Computed values

According to DFT-r2SCAN, orthorhombic intermetallic ZnIn₈Bi₂ (space group Immm, No. 71) has an elastic constant (C44) of 7.4 GPa, an elastic constant (C55) of 11.5 GPa and an elastic constant (C66) of 7.0 GPa. At the DFT-HSE06 level, B9C2N9 (space group Pm) shows a calculated least direct gap of 4.22 eV. At the DFT-r2SCAN level, low-temperature Sn₂Ni₃ shows a plasma frequency of 3.55 eV, a rms Fermi velocity of 3.49 ×10⁵ m/s, a resistivity times mean free path of 15.0 ×10⁻¹⁶ Ω m², a lowest plasma frequency of 2.95 eV, a highest plasma frequency of 4.31 eV and a resistivity times mean free path along best axis of 11.2 ×10⁻¹⁶ Ω m². According to DFT-r2SCAN, CaBi2TaO8 (space group Cmmm) has a resistivity times mean free path along worst axis of 191 ×10⁻¹⁶ Ω m². At the DFT-r2SCAN level, tetragonal gold tin antimonide Au₃SnSb₂ (space group I4/mmm, No. 139) shows a resistivity times mean free path along worst axis of 37.7 ×10⁻¹⁶ Ω m². At the DFT-r2SCAN level, orthorhombic intermetallic LaNiAl₄ (space group Cmcm, No. 63) shows an interband ε2 (0.5 eV) of 68, an interband ε2 (0.75 eV) of 45, an interband ε2 (1 eV) of 34, an interband ε2 (1.25 eV) of 31, an interband ε2 (1.5 eV) of 28 and an interband ε2 (2 eV) of 24. At the DFT-r2SCAN level, hexagonal cesium platinum gallium antimonide Cs₃PtGa₂Sb₃ (space group P6̄2m, No. 189) shows a field gradient Vzz at Ga of 10.14 10²¹ V/m², an asymmetry η of the gradient at Ga of 0.00, a quadrupole resonance frequency of ⁶⁹Ga of 20.97 MHz and a quadrupole coupling of ⁶⁹Ga of 41.94 MHz. At the r²SCAN+rVV10 level, orthorhombic rubidium zinc bromide Rb₃ZnBr₅ (space group Pnma, No. 62) shows an electron density of states mass of 0.38 m_e, an effective density of conduction states at 300 K of 5.8e+18 per cm³, a distance to the next conduction band of 0.73 eV, a hole mass of 5.1 m_e, a hole density of states mass of 4.5 m_e and an effective density of valence states at 300 K of 2.4e+20 per cm³. At the DFT-r2SCAN level, Ti(CO3)2 (space group P21/c) shows a highest polar longitudinal frequency of 1656 cm-1. At the r²SCAN+rVV10 shifted to the HSE06 gap level, RbCeGeS4 (space group P21/m) shows an onset of direct absorption at 1 per μm of 3.38 eV, a calculated onset above band gap of 0.18 eV, an onset of direct absorption at 10 per μm of 5.42 eV, a direct absorption at 589 nm of 0.00 per μm and an efficiency of an ideal solar cell 0.5 μm thick by direct absorption of 0.6 %. At the DFT-r2SCAN level, Ta2Ni (space group Fmmm) shows an absorption of a small sphere in water (400 to 700 nm) of 16 μm²/μm³ and an absorption of a small sphere in water (700 to 1350 nm) of 3.5 μm²/μm³. At the DFT-r2SCAN level, orthorhombic intermetallic Zr₃NbZn₂ (space group Cmmm, No. 65) shows a unscreened plasma energy of free electrons of 2.59 eV, a least unscreened plasma energy over polarisations of 2.50 eV, a lowest plasmon of 16.03 eV, a sunlight absorbed by an opaque piece of 40 %, a daylight through a 10 nm film of 19 % and a width of hyperbolic range of 0.00 eV.